First-principles data

Task: estimate the DFT-r2SCAN result for trigonal K2Mg2Si2O7 (P-31m, trigonal).
Answer: ΔE_f -2.82 eV/atom

Q: What does r2SCAN+rVV10 with HSE06 band edges give for Nb-site Co in tetragonal Cu6NbVTe8 (P-42m, tetragonal) (remark: further charges may be stable)?
A: The (−1/−2) defect level above the top of the valence band is 1.26 eV and the (−1/−2) defect level below the bottom of the conduction band is 0.09 eV.

Task: estimate the DFT-r2SCAN result for tetragonal Cu4Te2SeS (I-42m, tetragonal).
Answer: stiffness matrix element C11 82.4 GPa, stiffness matrix element C12 68.3 GPa, stiffness matrix element C13 66.4 GPa, stiffness matrix element C33 91.4 GPa, stiffness matrix element C44 22.2 GPa and stiffness matrix element C66 23.1 GPa

Q: What does DFT-r2SCAN give for CuAl2-type Fe2B (100) (terminated by half a plane of B, with Fe beneath)?
A: The surface energy γ is 3.03 J m⁻².

Task: estimate the DFT-r2SCAN result for hexagonal Mg14GaAl (P-6m2, hexagonal).
Answer: Re(ε) at 633 nm -34 and imaginary part of the dielectric constant at a wavelength of 633 nm 13

Task: estimate the r2SCAN+U result for BaTi6O12 (P-1).
Answer: energy above the convex hull 0.0 meV per atom and density 4.43 g/cm³

Q: What does r2SCAN+rVV10 give for monoclinic WSiO5 (C2/c, monoclinic)?
A: The shear elastic modulus is 66 GPa and the Young's modulus is 159 GPa.

Q: What does r2SCAN shifted to the HSE06 gap give for orthorhombic RuAl2 (Fddd, orthorhombic)?
A: The calculated absorption onset relative to the band gap is 1.15 eV, the lowest photon energy with direct absorption coefficient α_dir ≥ 10 μm⁻¹ is 1.83 eV, the α_direct at λ = 589 nm is 54 per μm and the ideal PCE at 0.5 μm absorber thickness (direct transitions only) is 5.8 %.

Q: What does DFT-r2SCAN give for orthorhombic HfNiRhPt (Pmmm, orthorhombic)?
A: The mean Bader charge on hafnium atoms is 1.82 e, the mean Bader charge on nickel atoms is -0.09 e, the mean Bader charge on rhodium atoms is -0.65 e and the mean Bader charge on platinum atoms is -1.08 e.

Task: estimate the DFT-r2SCAN result for SrHf3N4 (P63/mmc).
Answer: Sr-site V_zz -15.6 ×10²¹ V/m², Sr quadrupolar asymmetry parameter η_Q 0.00, abs(C_Q) for Sr 115 MHz and Sr NQR frequency ν_NQR (highest line) 19.2 MHz

Q: What does DFT-r2SCAN give for rhombohedral Co5PdFe2 (R3m, rhombohedral)?
A: The near-Fermi-level density of states (DOS, window half-width ≈ 0.2 eV) is 0.774 states/eV per atom, the spin polarization near the Fermi level is -65.20 % and the largest on-site spin moment is 2.997 μ_B.

Task: estimate the DFT-r2SCAN result for Na4Ga3Ge3O12I sodalite.
Answer: ratio of bulk to shear moduli (K/G) 2.84, v_l 4.92 km s⁻¹, transverse acoustic velocity 2.41 km s⁻¹, average elastic wave velocity v_m 2.70 km s⁻¹, Debye characteristic temperature 311 K and glass limit of κ_lat 0.81 W/m·K

Task: estimate the DFT-r2SCAN result for tetragonal Cs3PdH5 (P4/mbm, tetragonal).
Answer: stiffness matrix element C11 20.3 GPa, stiffness matrix element C12 9.5 GPa, stiffness matrix element C13 9.1 GPa, stiffness matrix element C33 28.5 GPa, stiffness matrix element C44 3.3 GPa and stiffness matrix element C66 10.8 GPa

Task: estimate the DFT-r2SCAN result for orthorhombic Hf2SnF11 (Ibam, orthorhombic).
Answer: ΔE_f -3.54 eV/atom

Task: estimate the r2SCAN+rVV10 result for monoclinic RhH2Cl6 (C2/c, monoclinic).
Answer: energy above the convex hull 72 meV per atom, cohesive energy 2.69 eV/atom and density 2.78 g/cm³

Q: What does r2SCAN with HSE06 band edges give for O-site F in monoclinic Dy2OS2 (P21/c, monoclinic) (at the chemical potential limit most favorable to the defect) (remark: further charges may be stable)?
A: The charge-state +1 formation energy (E_F at the VB maximum) is -2.15 eV.